- SnHgLi2Te4 [Pmn21]: HSE06 with spin-orbit coupling spin splitting at the bottom of the conduction band with the HSE06 hybrid functional 18 meV, CBM k-linear spin-splitting strength (HSE06+SOC) 0.76 eV Å, Rashba contribution to the spin texture at the conduction band edge (HSE06) 96 %, HSE06 single-axis weight of the spin polarisation at the bottom of the conduction band 71 %, HSE06 overall share of conduction-band-edge spins along a single axis 71 %, ΔE$_{valley}$ (VBM, HSE06) 0.000 meV